Computed values

When B19 MoRh is calculated with r²SCAN, the lowest ω_opt(Γ) (< 0 if imaginary) is 43.35 cm-1, the average linear thermal expansion coefficient at 300 K is 7.271 ppm/°C, the heat-capacity-weighted average of the mode Grüneisen parameters at 300 K is 2.290, the Cp at 300 K is 48.68 J/(mol K) and the third-law entropy at 298.15 K is 62.34 J/(mol K).